monoclinic WSeCl3 [C2/m] by HSE → conventional cell volume 594.0 Å³, number of atoms in the cell 20
cubic perovskite NbKO3 by GGA-PBE → conventional cell volume (5 atoms) 65.47 Å³
ScFe4Si2 [Pnnm] by r²SCAN → conventional cell volume 184.5 Å³, number of formula units Z 2
orthorhombic AlInSbBi [Pmm2] by optB88-vdW → conventional cell volume (Z = 1) 120.3 Å³
cubic Ni4Mg3In5 intermetallic [P-43m] by GGA-PBEsol → conventional cell volume (Z = 1) 226.1 Å³
V5SiSb2 [I4/mcm] by r²SCAN → conventional cell volume 503.7 Å³, number of atoms in the cell 32, volume per atom 15.74 Å³
tetragonal lanthanum cobalt germanide LaCoGe [P4/nmm] by r²SCAN → conventional cell volume (6 atoms) 125.7 Å³, volume per atom 20.95 Å³
ZnIn2O4 [Pnma] by SevenNet-0 (machine-learned potential) → conventional cell volume (Z = 4) 377.6 Å³, volume per atom 13.49 Å³
monoclinic lead mercury zinc telluride Pb3Hg2ZnTe6 [Cm] by GGA-PBEsol → conventional cell volume (24 atoms) 805.0 Å³
K5NCl2 [R-3m] by vdW-DF3-opt2 → conventional cell volume (hexagonal axes, 24 atoms) 705.7 Å³
cubic PtAg intermetallic [Pm-3m] by PET-OMat-S (machine-learned potential) → conventional cell volume 33.29 Å³, number of formula units Z 1, volume per atom 16.65 Å³
tetragonal TaRuCu2 intermetallic [P4/mmm] by PET-OMat-S (machine-learned potential) → conventional cell volume 55.54 Å³, number of formula units Z 1, volume per atom 13.89 Å³
cubic lithium gold antimonide LiAuSb [F-43m] by PET-MAD-S 1.6 (machine-learned potential) → conventional cell volume 258.7 Å³, number of atoms in the cell 12
Hf4InC2Se [P-6m2] by GGA-PBEsol → conventional cell volume 130.8 Å³, number of formula units Z 1, volume per atom 16.35 Å³
GeTiO4 [Pmmm] by rigid-ion Morse (force field) → conventional cell volume (Z = 2) 119.1 Å³
SrPd2As2 [Fmmm] by GGA-PBEsol → conventional cell volume (Z = 4) 388.6 Å³
WMoS4 [Cm] by vdW-DF-cx → conventional cell volume 212.3 Å³, number of formula units Z 2, volume per atom 17.69 Å³
tetragonal Ta3Mn2 intermetallic [P4/mmm] by r²SCAN → conventional cell volume (10 atoms) 149.5 Å³, volume per atom 14.95 Å³
Zr2N2Te [P-3m1] by r²SCAN → conventional cell volume (5 atoms) 84.00 Å³
trigonal Al3NAs2 [P3m1] by GGA-PBE → conventional cell volume (6 atoms) 113.0 Å³
trigonal Cd2K2PSb [P3m1] by PET-OMAD-S (machine-learned potential) → conventional cell volume 203.6 Å³, number of atoms in the cell 6
hexagonal tantalum gallium silicide Ta2GaSi [P63/mmc] by optB88-vdW → conventional cell volume 141.4 Å³, number of formula units Z 2
TlCr4VS8 [Cm] by r²SCAN → conventional cell volume (28 atoms) 523.0 Å³
hexagonal Zr5Pt3 intermetallic [P63/mcm] by r²SCAN → conventional cell volume 318.2 Å³, number of formula units Z 2